| Crystal | Symmetry | System | Functional | Remark | Result |
|---|---|---|---|---|---|
| BeFeSi | I4mm | - | r²SCAN0 | - | volume 9.3 Å³ per atom |
| Mg3SnS2Te2 | P3m1 | at 6 GPa | LC-ωPBE+SOC | - | calculated smallest direct gap 5.542 eV |
| Tl2Ba3PuO9 | P-3m1 | - | r2SCAN meta-GGA | - | energy above hull 32 meV/atom; cohesive energy 4.87 eV/atom; density 8.24 g/cm³; formation energy with spin-orbit coupling -2.276 eV/atom |
| Im-3m Ta(111) on P6322 BaAl2O4(0001) | - | - | r²SCAN+rVV10 | this method failed a lab check: work of separation | work of separation 2.17 J/m² |
| Ca4ZrNb3N8 | R-3m | - | r2SCAN meta-GGA | metallic, and in good metals electrons carry most of the heat | bulk over shear modulus 1.35; longitudinal sound speed 8.53 km/s; transverse sound speed 5.21 km/s; mean sound speed 5.75 km/s; Debye temperature 740 K; minimum lattice thermal conductivity 2.0 W/(m K) |
| Fm-3m MgO(100) on P-4m2 AlGaAs2(100) [zincblende (110)] | - | - | r²SCAN+rVV10 with HSE06 band edges | - | valence offset (film less substrate) -3.15 eV; conduction offset (film less substrate) 1.79 eV |
| Cr5Cu | Cmmm | - | DFT (PBEsol) | - | lowest optical phonon at the zone centre (negative if imaginary) 102.4 cm⁻¹ |
| CuIn3Sb2Te2 | P-4m2 | - | r2SCAN meta-GGA | - | shear modulus 22 GPa; Young's modulus 56 GPa |
| amorphous Si60H27C13 at 1.908 g/cm³ | - | - | r²SCAN+rVV10 | a learned potential made the glass; the alloy has partly unmixed | pressure -1.4 GPa |
| Lu3IrO7 | P2_1/m | - | HSE06 hybrid DFT | - | sizes of the largest moments within atomic spheres (Ir) 0.88 μB; sizes of the largest moments within atomic spheres (O) 0.20 μB |
| Sc3Ir2Pd | P4/mmm | - | r2SCAN meta-GGA | - | permittivity at 633 nm (ε1) -6.7; permittivity at 633 nm (ε2) 12 |
| Ba4SiGeO4Se4 | Pm | - | r2SCAN meta-GGA | - | formation energy -2.30 eV per atom |
| LaPt2Cu3 | Cmmm | - | r2SCAN meta-GGA | - | electrons per atom (filled shells, Cu 3d) 9.7; band centre from the Fermi level (filled shells, Cu 3d) -3.09 eV |
| ScZrRuFe | F-43m | biaxial ε_∥ = -2.25%, (001) plane | PET-OMat-S (machine-learned potential) | - | volume 15.8 Å³ per atom |
| Y12Cu5In | Immm | - | r2SCAN meta-GGA | - | formation energy -0.21 eV per atom |
| MnPd6Al | P4/mmm | - | r2SCAN meta-GGA | - | field gradient Vzz (Mn) 0.13 ×10²¹ V/m²; field gradient's asymmetry (Mn) 0.00; quadrupole coupling size (Mn) 1.05 MHz; highest NQR line (Mn) 0.314 MHz; field gradient Vzz (Al) -0.25 ×10²¹ V/m²; field gradient's asymmetry (Al) 0.00 |
| Sr2Rh3Ga5 | Ibam | - | r2SCAN meta-GGA | - | interband ε2 (3 eV) 8.8; interband ε2 (5 eV) 5.1 |
| LaPd2In | P63/mmc | - | r2SCAN meta-GGA | - | wavelength (dip in reflectance) 550 nm; reflectance (dip in reflectance) 32 % |
| NH4La(C2O4)(SO4)·H2O | P2_1/c | - | r²SCAN+rVV10 | - | electrons per atom (filled shells, N 2p) 4.2; band centre from the valence band top (filled shells, N 2p) -7.06 eV; electrons per atom (filled shells, H 1s) 0.4; band centre from the valence band top (filled shells, H 1s) -7.18 eV; electrons per atom (filled shells, La 5d) 1.1; band centre from the valence band top (filled shells, La 5d) -3.92 eV |
| BaZrV2O8 | C2/m | - | r2SCAN meta-GGA | - | field gradient Vzz (Ba) -13.4 ×10²¹ V/m²; field gradient's asymmetry (Ba) 0.28; quadrupole coupling size (Ba) 76.6 MHz; highest NQR line (Ba) 38.8 MHz; field gradient Vzz (Zr) -4.87 ×10²¹ V/m²; field gradient's asymmetry (Zr) 0.75 |
| amorphous As21Si10Se42.8Te26.2 | - | - | a learned potential | - | density 4.359 g/cm³; number density 30.597 atoms/nm³; mean coordination 2.446 |
| C2F6S | P2_1/m | P = 2 GPa | PET-MAD-S 1.6+D3(BJ) (machine-learned potential) | - | lowest optical phonon at the zone centre (negative if imaginary) -39.17 cm⁻¹ |
| ULMOF-2 (lithium biphenyldicarboxylate) | - | - | r²SCAN+rVV10 | - | hole mass (along a) 6.7 m_e; hole mass (along b) 7.3 m_e; hole mass (normal to the ab plane) 35 m_e |
| AlScN2 | C2/m | +3% (100) biaxial strain, out-of-plane dimension fixed | DFT (PBEsol) | - | lowest optical phonon at the zone centre (negative if imaginary) 128.7 cm⁻¹; mean electronic relative permittivity 8.342; long-wavelength refractive index (mean over directions) 2.888 |
| Lu2IrIn | P4/mmm | - | r2SCAN meta-GGA | - | density 12.48 g/cm³; energy above competing phases 19 meV/atom; cohesive energy 5.34 eV/atom; states at Fermi level 0.51 per eV per atom |
| Ba2VN3 | Cmce | - | r2SCAN meta-GGA | - | electron mass (along a) 0.34 m_e; electron mass (along c) 1.7 m_e; electron mass (along b) 2.8 m_e |
| Hf6PtIn2 | P-62m | - | r2SCAN meta-GGA | - | states at Fermi level with spin-orbit coupling 0.73 per eV per atom |
| YIrIn4 | Cmcm | - | r2SCAN meta-GGA | - | electrons per atom (filled shells, In 5p) 2.1; band centre from the Fermi level (filled shells, In 5p) -3.36 eV |
| GaAl2As3 | Cc | substitutional Si impurity at the Al site (Si(Al)), 4a site (0.0, 0.25, 0.5), most favorable growth conditions for the defect | r²SCAN with HSE06 band edges | further charges may be stable | formation energy with Fermi level at valence band top (charge +1) -0.62 eV; formation energy with Fermi level at valence band top (charge -1) 3.44 eV |
| β-gallium(III) oxide | - | substitutional Cl impurity at the O site next to a substitutional N impurity at the O site (Cl(O)–N(O)) | r2SCAN meta-GGA | Cl_O–N_O(+4) may not be converged | binding energy (positive if they attract) (Cl_O(+1) + N_O(+3) → Cl_O–N_O(+4)) -1.59 eV |
| Ba2NiGa | R3m | - | r²SCAN+rVV10 | - | nearest neighbours (Ni–Ga) 2.50 Å; nearest neighbours (Ba–Ga) 3.31 Å; nearest neighbours (Ba–Ni) 3.31 Å |
| LaZn2 | Fd-3m | - | r2SCAN meta-GGA | - | mean Bader basin volume (La) 23.4 Å³; mean Bader basin volume (Zn) 19.6 Å³ |